Calculated properties

rev-vdW-DF2 predicts that TaCoIr₂ (I4̄m2, No. 119) has a volume of the conventional unit cell (8 atoms) of 112.8 Å³ and a volume per atom of 14.11 Å³.
r2SCAN0 gives rhombohedral CsGeCl3 (R3m) a unit cell volume (hexagonal axes) of 491.8 Å³ and a number of formula units Z of 3.